Computed values

1. amorphous Ni63B37: DFT-r2SCAN (remark: a learned potential made the glass; this method failed its lab check) total thermal conductivity at room temperature 5.75 W/mK, electron thermal conductivity at room temperature 4.89 W/mK, κph at room temperature 0.86 W/mK
2. amorphous Ni54Ti27Zr19: DFT-r2SCAN (remark: a learned potential made the glass; this method failed its lab check) total thermal conductivity at room temperature 4.70 W/mK, electron thermal conductivity at room temperature 3.98 W/mK, κph at room temperature 0.72 W/mK